First-principles data

Crystal, Space group, Functional, Result
rhombohedral WPd4, R-3m, PET-MAD-S 1.6 (machine-learned potential), cell volume V (hexagonal axes) 225.9 Å³; number of atoms in the cell 15
monoclinic Na3Mn3BiP2, C2/m, r2SCAN, unit cell volume 765.0 Å³; number of formula units Z 4
trigonal Na2CdSTe, P3m1, PET-OMat-S (machine-learned potential), cell volume 135.8 Å³; number of atoms in the cell 5
hexagonal Ta3Si2N6, P6_3/mmc, r2SCAN, unit cell volume (22 atoms) 236.7 Å³
tetragonal ordered Ti0.5Zr0.5O2, P4/mmm, PBEsol, unit cell volume 60.08 Å³; number of atoms in the cell 6; volume per atom 10.01 Å³
tetragonal ZnSn2PbO4, I4mm, PBE, unit-cell volume (Z = 2) 290.8 Å³; volume per atom 18.17 Å³
cubic ordered Zn0.75Hg0.25S, P-43m, PBE, unit-cell volume (8 atoms) 173.5 Å³
Ba3Sc2O7, I4/mmm, HSE06, cell volume V (24 atoms) 375.9 Å³
hexagonal Sr2In, P6_3/mmc, r2SCAN, cell volume V 229.5 Å³; number of atoms in the cell 6
tetragonal TaTiMoRh, P4mm, PBEsol, unit cell volume 61.77 Å³; number of atoms in the cell 4
orthorhombic NaTi2N3, Imm2, PBEsol, unit cell volume 132.4 Å³; number of atoms in the cell 12
orthorhombic Be2MnO3, Imm2, r2SCAN, unit-cell volume 101.3 Å³; number of formula units Z 2; volume per atom 8.440 Å³